delafossite CuInO2 (R-3m) was studied in HSE06 hybrid DFT, where its computed minimum direct band gap equals 2.65 eV, its computed fundamental gap including spin–orbit effects equals 1.70 eV, its ρ equals 6.37 g cm⁻³ and its energy above the convex hull of competing phases equals -9 meV atom⁻¹.

LuMoO4Cl (P-1) was studied in HSE06 hybrid DFT, where its computed minimum direct band gap equals 4.39 eV and its computed fundamental gap including spin–orbit effects equals 4.10 eV.

Sr2Fe(CO3)F5 (P21/c) was studied in r2SCAN+U, where its computed minimum direct band gap equals 2.78 eV.

Within HSE06 hybrid DFT, C12H9CdN3O4 (P-1) is found to have a computed minimum direct band gap of 4.23 eV and a computed fundamental gap including spin–orbit effects of 4.23 eV.

SrAgPuS3 (Cmcm) was studied in r2SCAN meta-GGA, where its computed minimum direct band gap equals 0.67 eV and its computed fundamental gap including spin–orbit effects equals 0.51 eV.

(NH4)2K3Al4TaF22 (P1) was studied in HSE06 hybrid DFT, where its computed minimum direct band gap equals 6.94 eV, its ρ equals 2.94 g cm⁻³ and its energy above the convex hull of competing phases equals 24 meV atom⁻¹.

aluminum antimonate (AlSbO4) (I41md) was studied in HSE06 hybrid DFT, where its computed minimum direct band gap equals 3.57 eV, its computed fundamental gap including spin–orbit effects equals 3.58 eV, its ρ equals 5.79 g cm⁻³ and its energy above the convex hull of competing phases equals -109 meV atom⁻¹.

KAgMoCl6 (P-31c) was studied in HSE06 hybrid DFT, where its computed minimum direct band gap equals 1.31 eV.